Task: estimate the PET-MAD-S 1.6 (machine-learned potential) result for BaLaI5 [No. 15].
Answer: unit cell volume (Z = 4) 1134 Å³

Q: What does PET-OMat-S (machine-learned potential) give for FeNbF6 [No. 225]?
A: The unit cell volume (32 atoms) is 546.9 Å³.

Q: What does PET-MAD-S 1.6 (machine-learned potential) give for Li2AgF3 [P63/mcm]?
A: The volume of the conventional unit cell is 129.3 Å³, the number of formula units Z is 2 and the volume per atom is 10.78 Å³.

Q: What does HSE12s give for TaRh [No. 129]?
A: The unit cell volume is 63.54 Å³ and the number of formula units Z is 2.

Task: estimate the r2SCAN meta-GGA result for MgCd2Hg2Se5 [No. 160].
Answer: unit-cell volume (hexagonal axes) 859.7 Å³ and number of formula units Z 3

Q: What does DFT (PBEsol) give for Y3CuSe6 [No. 2]?
A: The conventional cell volume is 240.5 Å³ and the number of atoms in the cell is 10.

Q: What does AM05 give for BaPdO3 [No. 186]?
A: The unit cell volume (10 atoms) is 152.1 Å³.

Task: estimate the DFT (PBEsol) result for La4Cu3In5 [P-6m2].
Answer: unit cell volume (12 atoms) 295.8 Å³

Q: What does SCAN give for Sn3Sb2 [No. 164]?
A: The unit cell volume is 151.7 Å³ and the number of formula units Z is 1.

Q: What does DFT (PBEsol) give for Ca2Cu3InSn4 [No. 115]?
A: The volume of the unit cell is 219.1 Å³ and the number of atoms in the cell is 10.

Task: estimate the DFT (PBE) result for Fe2OF3 [No. 63] (remark: not the ground state).
Answer: cell volume V (Z = 4) 290.0 Å³

Task: estimate the r2SCAN meta-GGA result for LiCa7V8O16 [No. 12].
Answer: unit-cell volume 714.2 Å³ and number of formula units Z 2